Simulation summary

| formula | symmetry | theory | result |
|---|---|---|---|
| trigonal K2O6S2 | P321, no. 150 | r2SCAN | average partial charge on potassium by Bader partitioning 0.91 e; average partial charge on sulfur by Bader partitioning 3.29 e; average partial charge on oxygen by Bader partitioning -1.40 e |
| C28H16Br4N4 | P-1 | r²SCAN+rVV10 | average partial charge on carbon by Bader partitioning 0.13 e; average partial charge on hydrogen by Bader partitioning 0.07 e; average partial charge on nitrogen by Bader partitioning -1.26 e; average partial charge on bromine by Bader partitioning 0.04 e |